Computed values

Formula	Symmetry	Functional	Remark	Result
monoclinic TaCrLiS$_{3}$	Cm	r2SCAN+rVV10	the magnetic order is undecided	total magnetic moment per formula unit 0.00 μ_B
ThNi2Si2	I4/mmm	DFT-PBEsol	-	net moment per formula unit 0.00 μB
hexagonal NiBe$_{3}$KF$_{9}$	P$\bar{6}$c2	DFT (r2SCAN)	other calculations of this phase find no net moment	total spin moment 2.00 μB per formula unit
Y2Mo2O7	I41/a	r2SCAN+U+rVV10	-	total magnetic moment 4.00 μB per formula unit
BaSrCoMnO5	Pmmm	DFT (r2SCAN)	another spin order may be lower	magnetic moment 6.27 μB per formula unit
orthorhombic NiRhCoAl	Pmmm	WC	another spin order may be lower	net magnetic moment 2.00 μB per formula unit
monoclinic AgPtTi	P2/m	DFT (LDA)	-	total spin moment 0.43 μB per formula unit
NaLi2AsO4	Pmn21	DFT (r2SCAN)	-	magnetic moment per formula unit 0.00 μB
TlCaBr3	Pnma	HSEsol	-	total magnetic moment 0.00 μB/formula unit
tetragonal PbAu$_{3}$Pd$_{4}$	I4/mmm	DFT (r2SCAN)	-	net magnetic moment 0.00 μB/formula unit
cubic FeHfCa$_{2}$O$_{6}$	Fm$\bar{3}$m	WC	another spin order may be lower	total magnetic moment 2.0 μB per formula unit
greenockite (cadmium sulphide)	-	DFT (r2SCAN)	-	total magnetic moment 0.00 μB per formula unit